Simulation summary

Compound	Symmetry	Method	Remark	Result
CaSn3Se4	Pm-3m	r²SCAN+rVV10	-	conventional cell volume 213.8 Å³; number of atoms in the cell 8; volume per atom 26.73 Å³
Co2AgSn4	R-3m	DFT-PBEsol	-	conventional cell volume (hexagonal axes) 401.5 Å³; number of atoms in the cell 21
W3Au	Pm-3n, #223	EAM (force field)	-	conventional cell volume (Z = 2) 136.5 Å³
SrCaAg3	Cmcm, #63	DFT-r2SCAN	-	conventional cell volume (20 atoms) 535.6 Å³
CoNi3Si8	Pm-3m	DFT-PBE	-	conventional cell volume (Z = 1) 158.2 Å³
nickel metasilicate	R-3, #148	DFT-PBEsol	-	conventional cell volume (hexagonal axes, 30 atoms) 260.1 Å³
iron uranate	Pna21, #33	r²SCAN+U	-	conventional cell volume 306.0 Å³; number of atoms in the cell 24; volume per atom 12.75 Å³
Li12TaBi3O16	R3m, #160	DFT-HSE06	-	conventional cell volume (hexagonal axes) 954.8 Å³; number of atoms in the cell 96
Cd2InBi	P4/mmm, #123	DFT-HSE06	-	conventional cell volume (4 atoms) 105.3 Å³
ZrMoN2	P-6m2, #187	MACE-MPA-0 (machine-learned potential)	doubtful: it relaxed to a cell whose proportions differ from the given one's by over 8%	conventional cell volume (4 atoms) 44.69 Å³; volume per atom 11.17 Å³
K3TlTaO3F3	I4mm	r²SCAN+rVV10	-	conventional cell volume 378.0 Å³; number of atoms in the cell 22
CsRbClI	Cmm2, #35	DFT-PBEsol	-	conventional cell volume (8 atoms) 299.4 Å³